First-principles data

1. monoclinic In3AlAs4 (#6): CHGNet 0.3.0 (machine-learned potential) unit cell volume 223.1 Å³, number of formula units Z 1
2. rhombohedral La3DyO6 (#148): r²SCAN cell volume V (hexagonal axes, 60 atoms) 1050 Å³
3. cubic NaGaCr4S8 (#216): r²SCAN cell volume 1058 Å³, number of formula units Z 4
4. Ag2IrGa (P4/nmm): r²SCAN volume of the conventional unit cell (Z = 2) 127.6 Å³, volume per atom 15.95 Å³
5. rhombohedral Zr3Ge3N8 (#146): GGA-PBE cell volume (hexagonal axes) 552.9 Å³, number of atoms in the cell 42
6. rhombohedral aluminium carbide (#166): DFT-LDA conventional cell volume (hexagonal axes, 21 atoms) 236.7 Å³
7. orthorhombic Dy2Pt2O7 (#74): r²SCAN conventional cell volume (44 atoms) 525.8 Å³
8. monoclinic barium titanium oxide (#5): r²SCAN unit cell volume (Z = 8) 543.2 Å³, volume per atom 13.58 Å³